Computed values

| compound | symmetry | system | method | remark | result |
|---|---|---|---|---|---|
| ZrRuTe | #216 | - | DFT-HSE06 | - | computed band-gap energy 1.82 eV |
| Ag3AsSe4 | I-42m | - | r2SCAN + spin-orbit coupling | The undoped crystal's own electrons and holes change the coefficient by 10 μV/K or more up to 10¹⁹ per cm³ at 300 K, up to 10²⁰ at 600 K and up to 10²⁰ at 900 K, and the second set's often at heavier doping and lower temperature too. Those values, of which some even have their sign reversed, hang on the gap, and on giving electrons and holes the same relaxation time. r2SCAN usually makes a gap too narrow. HSE06 gives these bands a gap of 0.56 eV | thermoelectric power of the undoped crystal at 300 K -64 μV K⁻¹; thermoelectric power of the undoped crystal at 600 K -56 μV K⁻¹; thermoelectric power of the undoped crystal at 900 K -46 μV K⁻¹ |
| film of hexagonal Be(0001) on rhombohedral Bi2Te3(0001) | - | - | r2SCAN+rVV10 | - | minimum distance across the interface d_min 2.98 Å; interface dipole potential 0.654 eV |
| Ca3ScRhO6 | #167 | - | DFT-HSE06 | - | ion-clamped dielectric constant 4.20; optical refractive index 2.05; refractive index anisotropy (Δn) 0.212; sub-gap reflectivity R 0.118; electronic polarizability 16.4 Å³ per formula unit |
| NH4BeCl3 | #1 | - | DFT-HSE06 | - | computed min. direct gap 6.71 eV; bandgap calculated with spin–orbit coupling (SOC) 6.66 eV |
| ordered HgS0.5Te0.5 | #156 | - | DFT-PBEsol | - | V/N 30.0 Å³ per atom |
| Cu2ZnGeTeS3 | #1 | temperature: 600, bands: hse06, carriers: electrons, doping: 19 | AMSET without the carriers' screening of phonons (r2SCAN's bands fitted to HSE06's, with spin-orbit coupling) | - | μn at 600 K from AMSET 158 cm²/Vs; second-best-axis μn at 600 K computed with AMSET 156 cm²/Vs; fraction of electron scattering due to polar phonons in the pure crystal at 600 K 88 %; inverse electron lifetime due to polar phonons in the impurity-free crystal at 600 K 33.7 per ps; electron mobility at n = 10¹⁹ cm⁻³ and 600 K (AMSET) 97 cm²/Vs; electron conductivity σn at 600 K (10¹⁹ electrons/cm³, AMSET) 156 S/cm |
| Y4Rh7Sn6 | #229 | - | PBEsol + spin-orbit coupling | - | electron–phonon coupling constant λ 0.33; share of the total EPC constant due to the three lowest-frequency phonon branches 9 %; superconducting Tc 0.00 K; Tc (anisotropic) 0.00 K; renormalized Sommerfeld coefficient γ0(1 + λep) 29 mJ/(K² mol of formula units); sum of the spin-up and spin-down DOS at the Fermi energy 0.55 per eV per atom |
| MgZn2O3 | #9 | free carriers (electrons) | r2SCAN + spin-orbit coupling | - | Seebeck coefficient α for a doping density of 1e+18/cm³ at 300 K -327 μV K⁻¹; Seebeck coefficient α for a doping density of 1e+19/cm³ at 300 K -147 μV K⁻¹; Seebeck coefficient α for a doping density of 1e+20/cm³ at 300 K -40 μV K⁻¹ |
| Ac2GaSi | #11 | - | DFT-r2SCAN | - | Vzz(Si) -1.84 ×10²¹ V/m²; EFG asymmetry (Si) 0.91 |
| Pt2SnTe3 | #164 | - | r2SCAN+rVV10 | - | width of the photon-energy range with hyperbolic dispersion 0.00 eV; mean imaginary part of the interband dielectric function from 800 to 2500 nm 43 |
| orthorhombic lanthanum gallium oxide | - | cobalt atom occupying a gallium lattice site, site fraction 1/8 | DFT-HSE06 | doubtful: two programs disagree under PBEsol | computed gap between the highest occupied and lowest unoccupied levels 2.934 eV; net μ_spin per cell 4 Bohr magnetons; largest single-site spin moment (m_max) 3.161 Bohr magnetons |
| BaAu10Bi | #47 | - | DFT-r2SCAN | - | shear modulus μ 26.4 GPa; elastic modulus (E) 73.1 GPa; Poisson ratio 0.38; ρ_calc 14.9 g/cc; incompressibility K 105 GPa; universal anisotropy factor AU 0.29 |
| film of cubic ScNiSb(110) on β-Mg2Si(110) | - | - | r2SCAN+rVV10 | - | W_sep 2.02 J/m^2; minimum distance across the interface d_min 2.44 Å; interface dipole potential 0.344 eV |
| C32H30Ag2N4O8 | P-1 | - | r2SCAN+rVV10 | - | Vzz(Ag) -22.1 ×10²¹ V/m²; EFG asymmetry (Ag) 0.45 |
| SrNiGa6 | #123 | - | DFT-r2SCAN | - | elastic stiffness coefficient c33 141.4 GPa; elastic stiffness coefficient c44 34.74 GPa; ν (Hill average) 0.281; longitudinal sound speed in the polycrystalline material 4.460 km s⁻¹; isotropic aggregate VS 2.460 km s⁻¹; Debye temperature from elastic wave velocities 309.9 K |
| film of SiO2(101) (I-42d) on cubic CaF2(111) | - | - | r2SCAN+rVV10 | - | minimum distance across the interface d_min 1.60 Å |
| BaIn2Bi | P4/mmm | - | r2SCAN+rVV10 | - | absorption cross section per unit volume of a small sphere in water from 400 to 700 nm 18 μm²/μm³; absorption cross section per unit volume of a small sphere in water from 700 to 1350 nm 3.6 μm²/μm³ |
| AgBSe2 | #15 | - | DFT-r2SCAN | - | electron effective mass 0.47 m_0 |
| Os2Ge3 | #116 | - | DFT-r2SCAN | - | E_f -0.04 eV per atom |
| Pd3AgSb8 | R-3 | - | DFT-r2SCAN | - | mean atoms-in-molecules (AIM) charge on Pd -0.53 e; mean atoms-in-molecules (AIM) charge on Ag -0.25 e; mean atoms-in-molecules (AIM) charge on Sb 0.23 e |
| In2GaP2As | #8 | neutral gallium monovacancy, 36-atom supercell, elemental reference states | SOGGA | doubtful: it includes the strain energy of another functional's geometry | E_form 3.98 eV |
| ZrCuZn5 | #123 | - | DFT-r2SCAN | - | shear modulus μ 55.7 GPa; elastic modulus (E) 142 GPa; Poisson ratio 0.27; ρ_calc 7.24 g/cc; incompressibility K 104 GPa; universal anisotropy factor AU 0.90 |
| ordered GeTe0.25Se0.75 | #31 | - | HSE06 + spin-orbit coupling | - | S_undoped(600 K) with DOS scattering 126 μV K⁻¹; S_undoped(900 K) with DOS scattering 5 μV K⁻¹ |